Calculated properties

1. GaInAg$_2$Te$_4$ [I$\bar{4}$, No. 82], V$_{\mathrm{Ga}}$, in the growth that favours it most: r2SCAN+rVV10 with HSE06 band edges (remark: further charges may be stable) defect formation energy at mid-gap 1.43 eV
2. Ba6Bi2ON [Fm-3m]: r2SCAN+rVV10 imaginary dielectric function ε$_2$ (interband only) at 0.5 eV 8.0, imaginary dielectric function ε$_2$ (interband only) at 0.75 eV 7.2, imaginary dielectric function ε$_2$ (interband only) at 1 eV 5.2, imaginary dielectric function ε$_2$ (interband only) at 1.25 eV 1.7, imaginary dielectric function ε$_2$ (interband only) at 1.5 eV 0.58, imaginary dielectric function ε$_2$ (interband only) at 2 eV 3.1
3. GaZnIr$_2$Co$_2$Ti$_2$ [P$\bar{4}$m2, No. 115]: r2SCAN meta-GGA (remark: metallic, and in good metals electrons carry most of the heat) ratio of bulk to shear moduli (K/G) 2.67, longitudinal speed of sound 5.19 km s⁻¹, transverse speed of sound 2.60 km s⁻¹, v$_m$ 2.91 km s⁻¹, Debye temperature 365 K, lower limit of lattice thermal conductivity 1.0 W/(m K)
4. LaYO$_4$ [Cm, No. 8]: r2SCAN meta-GGA mean on-site force constant Φ$_{ii}$ of La 232 N/m, mean on-site force constant Φ$_{ii}$ of Y 206 N/m, mean on-site force constant Φ$_{ii}$ of O 167 N/m
5. TaTi$_5$Sb$_2$ [P$\bar{4}$m2, No. 115], +2% uniaxial strain along [001], other dimensions held: r2SCAN meta-GGA (remark: doubtful: the average over energy may be far from the value at the Fermi level itself, and can even change the other way) N(E) within ~0.2 eV of E$_F$ 1.500 states/eV per atom
6. HoS(100)/BaH$_2$(100): r2SCAN+rVV10 (remark: this method failed a lab check: work of separation) W$_{sep}$ 0.90 J m-2
7. BiAlO$_3$(11$\bar{2}$0)/GaSb(110): r2SCAN+rVV10 shortest distance across the interface 1.90 angstrom
8. Na3LuF7 [Cm]: r2SCAN meta-GGA calculated band gap of the insulating spin channel 7.29 eV
9. (001)-oriented SnZn$_2$La$_5$ surface [I4/mcm, No. 140], outermost layer a half layer of Sn, subsurface 2 La: r2SCAN meta-GGA mean in-plane tensile surface stress 1.1 N/m
10. SnTi$_3$ [Cmcm, No. 63]: r2SCAN meta-GGA d(log moment)/d(log volume) 3.33, bulk modulus −V(∂P/∂V) 109 GPa
11. Sn$_4$Fe$_8$NbTi$_3$ [Pm$\bar{3}$m, No. 221], double counting: fixed, bands: r2scan, kelvin: 600: r2SCAN+DMFT at 600 K with a fixed double counting smaller of the magnetic-ion shares of the valence and conduction band edge states in DMFT, taken as 0 when no gap exists or a wide band sets it 0.00 %
12. BiAgBr$_4$ [P2/m, No. 10]: r2SCAN shifted to the HSE06 gap+SOC long-wavelength limit of the optical refractive index n$_∞$ 2.30, high-frequency dielectric constant 5.30, real refractive index (589 nm) 2.51, double refraction at long wavelengths 0.115, birefringence Δn at 589 nm 0.203, photon energy at which the direct absorption coefficient reaches 1 μm⁻¹ 1.93 eV
13. Ti$_2$Ra$_3$S$_7$ [I4/mmm, No. 139]: r2SCAN+rVV10 Ti-site V$_{zz}$ -0.54 ×10²¹ V/m², asymmetry parameter of the electric field gradient at Ti 0.00, magnitude of C$_Q$(Ti) 3.23 MHz, highest pure quadrupole resonance frequency of titanium 0.693 MHz
14. Pb$_4$AgNi [P4/mmm, No. 123]: r2SCAN meta-GGA atomic volume 26 Å^3/atom
15. Ag$_3$Ni [P4/nmm, No. 129], on the lattice of NiPt3: PBEsol+DMFT maximum long-time d-shell magnetic moment in the paramagnetic phase 0.290 Bohr magnetons, largest instantaneous d-shell magnetic moment 1.008 Bohr magnetons, quasiparticle mass enhancement factor m*/m$_b$ 1.814
16. ThP7 [P212121], (001) surface, ending in half a plane of P over 2 P: r2SCAN meta-GGA work function Φ 5.2 eV
17. Pd$_3$RhBa$_2$Ge$_4$ [P$\bar{4}$m2, No. 115]: r2SCAN meta-GGA imaginary dielectric function ε$_2$ (interband only) at 3 eV 6.1, imaginary dielectric function ε$_2$ (interband only) at 5 eV 7.7
18. C$_{10}$H$_{13}$ClN$_6$O$_3$ [P$\bar{1}$, No. 2]: r2SCAN+rVV10 shifted to the HSE06 gap photon energy at which the direct absorption coefficient reaches 1 μm⁻¹ 4.24 eV, calculated offset of the absorption onset above the band gap 0.06 eV, photon energy at which the direct absorption coefficient reaches 10 μm⁻¹ 4.24 eV, optical absorption coefficient for vertical transitions at a wavelength of 589 nm 0.00 per μm, η$_{max}$ of an ideal 0.5 μm thick solar cell (direct transitions only) 0.0 %
19. (100)-oriented AlAu$_2$Y$_3$ surface [P4/mmm, No. 123], outermost layer a half layer of Au$_2$Al, subsurface 3 Y: r2SCAN meta-GGA work function Φ 3.9 eV
20. Y$_6$SbP$_2$S$_3$ [C2/m, No. 12]: r2SCAN meta-GGA Y 4d orbital occupancy per atom 2.1, Sb 5s orbital occupancy per atom 1.4, mean energy of the filled antimony 5s states measured from the Fermi level -9.94 eV, Sb 5p orbital occupancy per atom 3.9, mean energy of the filled antimony 5p states measured from the Fermi level -2.89 eV, P 3p orbital occupancy per atom 4.0
21. glassy Ta$_{0.64}$Mg$_{0.36}$O$_x$: r2SCAN+rVV10 (remark: a learned potential made the glass) κ$_{min}$ (Cahill-Pohl, 300 K) 0.86 W/(m K), high-temperature k$_{min}$ from the Cahill model 0.94 W/(m K), longitudinal sound velocity 4.48 km s⁻¹, transverse speed of sound 2.41 km s⁻¹
22. Pd$_3$Cu$_2$O$_5$ [P4$_2$/m, No. 84], temperature: 300: Boltzmann equation in r2SCAN+U mean phonon Γ/ω at room temperature (r2SCAN+U BTE) 0.53 %, relative contribution of phonon coherences to the lattice thermal conductivity at room temperature (BTE, r2SCAN+U) 0.68 %
23. MgSc$_2$Y [P4mm, No. 99]: r2SCAN meta-GGA imaginary dielectric function ε$_2$ (interband only) at 3 eV 8.9, imaginary dielectric function ε$_2$ (interband only) at 5 eV 4.4
24. Mg$_2$GeSiN$_4$ [Pmn2$_1$, No. 31]: HSE06 hybrid DFT calculated band gap E$_g$ 4.0 eV
25. ThCs$_2$Cl$_6$ [P$\bar{3}$m1, No. 164]: r2SCAN+rVV10 magnitude of C$_Q$(Th) 769 MHz, highest pure quadrupole resonance frequency of thorium 231 MHz, Cl-site V$_{zz}$ 2.24 ×10²¹ V/m², asymmetry parameter of the electric field gradient at Cl 0.64, magnitude of C$_Q$(Cl) 4.42 MHz, highest pure quadrupole resonance frequency of chlorine 2.35 MHz
26. RuLa$_4$Se$_3$ [P2/c, No. 13]: r2SCAN+rVV10 average Bader volume of La 23.3 Å³, average Bader volume of Ru 32.4 Å³, average Bader volume of Se 33.8 Å³
27. RhRuSrSb$_2$ [I$\bar{4}$m2, No. 119]: r2SCAN meta-GGA D(E$_F$) 0.44 per eV per atom
28. MgNiIrZn [F-43m]: r2SCAN meta-GGA average Bader volume of Mg 4.8 Å³, average Bader volume of Ni 14.1 Å³, average Bader volume of Ir 23.1 Å³, average Bader volume of Zn 11.4 Å³
29. OsKO$_3$ [R$\bar{3}$, No. 148]: r2SCAN meta-GGA B$_0$ 84 GPa
30. Al$_2$Mg$_2$BaN$_4$ [Cm, No. 8]: HSE06 hybrid DFT calculated smallest direct gap 3.57 eV, calculated band gap with SOC 3.35 eV
31. YLaI$_2$Cl$_4$ [R32, No. 155], site: La1: r2SCAN+U ΔSCF, scaled to measurement position of the lowest-energy 4f-5d absorption band of trivalent cerium 3.19 eV, 5d-to-4f radiative transition energy of trivalent cerium 2.72 eV
32. Zn$_6$In$_3$MgCa$_2$ [I4mm, No. 107]: DFT (PBEsol) N(E) within ~0.4 eV of E$_F$ 0.368 states/eV per atom, highest zone-center phonon frequency of the computed cell 219.1 1/cm